DFT results

revTPSS predicts that BaPdH6 (space group R-3m) has a unit cell volume (hexagonal axes, 24 atoms) of 277.4 Å³ and a volume per atom of 11.56 Å³.
HSE06 gives TaW$_{5}$Mo (space group Fmm2, #42) a unit cell volume (28 atoms) of 448.4 Å³.
PBE predicts that TiO$_{2}$ (space group Pnma, #62) has a unit cell volume (Z = 4) of 204.7 Å³.
LDA gives ordered Hf$_{0.25}$Ti$_{0.75}$N (space group Cmmm, #65) a unit cell volume (16 atoms) of 154.3 Å³ and a volume per atom of 9.644 Å³.
r2SCAN gives rhombohedral LaAlO$_{3}$ a unit cell volume (hexagonal axes) of 326.4 Å³ and a number of atoms in the cell of 30.
PET-MAD-S 1.6 (machine-learned potential) predicts that CaCd$_{2}$S$_{3}$ (space group Cmmm, #65) has a unit cell volume of 291.4 Å³ and a number of formula units Z of 2.
LDA gives RbCs$_{2}$P (space group Fm-3m, #225) a unit cell volume (Z = 4) of 560.3 Å³.
r2SCAN gives NaLi$_{3}$Nb$_{4}$O$_{12}$ (space group Im-3m, #229) a unit cell volume of 487.4 Å³ and a number of formula units Z of 2.
r2SCAN gives PuFe$_{2}$Si$_{2}$ (space group C2/m, #12) a unit cell volume (Z = 2) of 157.7 Å³ and a volume per atom of 15.77 Å³.
SevenNet-l3i5 (machine-learned potential) gives TiSiO$_{4}$ (space group F-43m, #216) a unit cell volume (24 atoms) of 503.8 Å³ and a volume per atom of 20.99 Å³.
HSE06 predicts that grossular (Ca$_{3}$Al$_{2}$Si$_{3}$O$_{12}$) has a unit cell volume of 1664 Å³, a number of atoms in the cell of 160 and a volume per atom of 10.40 Å³.
r2SCAN predicts that Mo3PdN (space group Pm-3m) has a unit cell volume of 68.05 Å³ and a number of atoms in the cell of 5.
r2SCAN predicts that Mg$_{7}$Ag$_{13}$ (space group Imm2, #44) has a unit cell volume of 719.2 Å³ and a number of formula units Z of 2.
PBEsol gives Fe5Co3 (space group Im-3m) a unit cell volume (16 atoms) of 176.0 Å³.
PET-OMat-S (machine-learned potential) gives CoPd (space group P-3m1) a unit cell volume of 79.65 Å³ and a number of formula units Z of 3.
PBEsol gives Lu2O2S (space group P-3m1) a unit cell volume (Z = 1) of 75.64 Å³.
r2SCAN predicts that ScP3O8F2 (space group P1) has a unit cell volume (Z = 1) of 235.6 Å³.
PET-OMat-S (machine-learned potential) predicts that ZrPt$_{2}$Ge$_{3}$ (space group Pm, #6) (remark: doubtful: it relaxed to a cell whose proportions differ from the given one's by over 8%) has a unit cell volume (Z = 1) of 118.0 Å³.
PET-OMat-S (machine-learned potential) predicts that FeMn2CSn (space group P4/mmm) has a unit cell volume of 58.15 Å³ and a number of atoms in the cell of 5.
LDA predicts that cubic BaZrO$_{3}$ (space group Pm-3m, #221) has a unit cell volume (5 atoms) of 71.35 Å³.
PET-OMat-S (machine-learned potential) predicts that Zr$_{2}$Ag$_{3}$ (space group P4/nmm, #129) has a unit cell volume (Z = 2) of 196.5 Å³.
r²SCAN+rVV10 predicts that tetragonal AgTmTe2 has a unit cell volume of 226.6 Å³ and a number of formula units Z of 2.
r²SCAN+rVV10 predicts that Mg2SbO3(OH)3 (space group Cm) has a unit cell volume (Z = 2) of 227.8 Å³.
r2SCAN predicts that CaZn$_{2}$P$_{2}$ (space group P-3m1, #164) has a unit cell volume (5 atoms) of 94.95 Å³.